Calculations on PtRhRu$_{2}$ (P2/m) with PBEsol yield an average band velocity magnitude at E$_{F}$ of 4.540 10⁵ m/s, a Voigt–Reuss–Hill shear modulus of 185.5 GPa, a Young's modulus E in the Hill approximation of 466.5 GPa, a ħω_p (directional average) of 8.339 eV, a mean ρ$_{0}$ × λ over crystal directions of 4.117 10⁻¹⁶ Ω m² and a VRH Poisson's ratio of 0.257.
With r2SCAN, we obtain for GaIn$_{3}$Sr (I4mm) a ρλ along the worst axis of 54.1 ×10⁻¹⁶ Ω m².
With r2SCAN, we obtain for K$_{3}$Bi$_{2}$As$_{3}$O$_{12}$ (C2/c) a zz component of the Bi electric-field-gradient tensor in its principal axis system of -18.5 ×10²¹ V/m², a Bi quadrupolar asymmetry parameter η$_{Q}$ of 0.24, a magnitude of the Bi quadrupole coupling constant of 188 MHz and a highest-frequency Bi NQR line of 31.2 MHz.
With r²SCAN+rVV10 shifted to the HSE06 gap, we obtain for CuSb$_{2}$Xe$_{2}$F$_{16}$ (P2$_{1}$/c) a coefficient of direct absorption for 589 nm light of 0.00 per μm and a photovoltaic efficiency limit of a 0.5 μm film from direct optical transitions of 0.0 %.